Simulation summary

compound  space group  method  result
MgMoAu2  P4/mmm, no. 123  LDA  unit cell volume 63.66 Å³; number of atoms in the cell 4; volume per atom 15.91 Å³
SnBi2Te4  I-4m2  GGA-PBEsol  unit cell volume (14 atoms) 478.6 Å³; volume per atom 34.19 Å³
BaPd3Cu2  P6/mmm, no. 191  GGA-PBEsol  unit cell volume (Z = 1) 105.6 Å³
ZrMnAl  Imma  r²SCAN  unit cell volume 208.6 Å³; number of formula units Z 4
rock-salt KCl  Fm-3m  GGA-PBE  unit cell volume 257.1 Å³; number of formula units Z 4
LaMgGe  P4/nmm, no. 129  r²SCAN  unit cell volume (Z = 2) 149.0 Å³; volume per atom 24.84 Å³
WRe3O12  Pmm2  rVV10  unit cell volume (Z = 1) 201.3 Å³
CuAu-I-type Ga2AsSb  -  GGA-PBE  unit cell volume 108.5 Å³; number of formula units Z 1